DFT results

When MgScAlO<sub>4</sub> (C2/m) is calculated with r²SCAN+rVV10, the conventional cell volume (Z = 4) is 298.2 Å³ and the volume per atom is 10.65 Å³.
When wurtzite ZnTe (P63mc) is calculated with GGA-PBE, the conventional cell volume is 118.1 Å³, the number of atoms in the cell is 4 and the volume per atom is 29.53 Å³.
When Bi<sub>2</sub>CdS<sub>4</sub> (C2/m) is calculated with r²SCAN, the conventional cell volume (Z = 4) is 704.2 Å³ and the volume per atom is 25.15 Å³.
When Mg<sub>3</sub>Hf<sub>4</sub>Zr<sub>2</sub> (P-1) is calculated with HSE, the conventional cell volume is 207.6 Å³ and the number of formula units Z is 1.
When SbIO<sub>6</sub> (R3) is calculated with r²SCAN+rVV10, the conventional cell volume (hexagonal axes, Z = 3) is 330.5 Å³.
We ran PBE+D3 on fluorite-type AuGa<sub>2</sub> and found that its conventional cell volume (Z = 4) is 227.9 Å³.
We ran r²SCAN+rVV10 on Sn3SSe2Te3 (P3m1) and found that its conventional cell volume (9 atoms) is 259.5 Å³.
We ran MACE-MPA-0 (machine-learned potential) on MnFe<sub>5</sub>Pd<sub>2</sub> (Pmmm) and found that its conventional cell volume (8 atoms) is 105.9 Å³.